DFT results

Calculations on Cl12NP2Ta (space group C2/c) with r²SCAN+rVV10 yield an average Bader charge of Ta of 2.63 e, an average Bader charge of P of 3.21 e, an average Bader charge of N of -2.12 e and an average Bader charge of Cl of -0.58 e.
Calculations on a vacant N site in AlInN2 (space group Pna2_1) (at (0.1, 0.15, 0.41), Wyckoff 4a) with r²SCAN with HSE06 band edges yield an unpaired electron number in the q = +3 state of 0.00, an unpaired electron number in the q = +2 state of 1 and an unpaired electron number in the q = +1 state of 0.00.
With r2SCAN meta-GGA, we obtain for CsGa3(SeO3)2F6 (space group P63mc) a root-mean-square displacement of cesium along the c axis at 298 K of 0.161 Å, a u_rms of Cs perpendicular to c at 298 K of 0.144 Å, a root-mean-square displacement of gallium along the c axis at 298 K of 0.102 Å, a u_rms of Ga perpendicular to c at 298 K of 0.080 Å, a root-mean-square displacement of selenium along the c axis at 298 K of 0.088 Å and a u_rms of Se perpendicular to c at 298 K of 0.094 Å.
Calculations on Al3CeFeSi (space group P2_1/m) with r2SCAN meta-GGA yield a ρ_calc of 4.88 g/cm³, a ΔE vs. competing phases of 135 meV/atom, a cohesive energy of the solid of 4.35 eV per atom and a density of states at the Fermi level of 0.78 per eV per atom.
Calculations on YNiGe2 (space group R-3m) with HSE06 hybrid DFT yield a ΔHf of -0.73 eV per atom.
With HISS, we obtain for Sc3Ag2Cu (space group P-3m1) a mean density of states in a window of roughly ±0.4 eV centred on EF of 0.536 states/eV per atom.
With r2SCAN meta-GGA, we obtain for BaGe4Rh6 (space group P-6m2) an unscreened intraband plasma energy of 3.00 eV, a lowest principal unscreened plasma frequency of 2.86 eV, a lowest volume plasmon energy Ep of 19.02 eV, a plasmonic FOM (−Re ε/Im ε) at 633 nm of 0.02, a fraction of incident sunlight absorbed by an opaque specimen of 44 % and a T_lum (film thickness 10 nm) of 23 %.
Calculations on Ge2LaRh (space group Immm) with r2SCAN meta-GGA yield an interband contribution to ε2 at 0.5 eV of 45, an interband contribution to ε2 at 0.75 eV of 36, an interband contribution to ε2 at 1 eV of 28, an interband contribution to ε2 at 1.25 eV of 22, an interband contribution to ε2 at 1.5 eV of 20 and an interband contribution to ε2 at 2 eV of 17.
With r²SCAN+U, we obtain for CrF8InNa2 (space group Cmmm) an average volume per atom of 13.4 A^3/atom.
With r2SCAN meta-GGA, we obtain for GdNi2As2 (space group I4/mmm) a net spin moment of 0.00 μ_B/atom.
With r²SCAN+rVV10 with HSE06 band edges, we obtain for the LaCuOS(102) (P4/nmm)/ZnAl2Te4(100) (I-4) interface a valence band offset Ev(LaCuOS) − Ev(ZnAl2Te4) of 1.32 eV and a conduction band offset Ec(LaCuOS) − Ec(ZnAl2Te4) of 1.98 eV.
Calculations on CaFe4O6 (space group Cmcm) with r²SCAN+U yield a calculated direct band gap of 1.00 eV.
With r²SCAN+rVV10, we obtain for HfNbS4 (space group P2/m) a bare plasma frequency ωpl of 3.29 eV, a root-mean-square Fermi velocity of 4.81 ×10⁵ m/s, an electrical resistivity times electron MFP of 22.6 ×10⁻¹⁶ Ω m², a minimum unscreened plasma frequency of 1.35 eV, a maximum plasma frequency of 4.23 eV and a resistivity–mean free path product along the best axis of 14.4 ×10⁻¹⁶ Ω m².
Calculations on Sc5CS5 (space group C2/m) with r2SCAN meta-GGA yield a 400–700 nm absorption cross section per volume of a sphere in water in the small-particle limit of 7.3 μm²/μm³ and a 700–1350 nm absorption cross section per volume of a sphere in water in the small-particle limit of 8.3 μm²/μm³.
Calculations on the (11-1) surface plane of F3Mn (space group C2/c) (F termination above 2 F) with r²SCAN+U yield a mean of the two principal surface stresses (tension positive) of 0.1 N/m.
With r2SCAN meta-GGA, we obtain for LaMgGa (space group Pnma) a real permittivity ε′ at 633 nm of -0.25 and an ε2 at 633 nm of 22.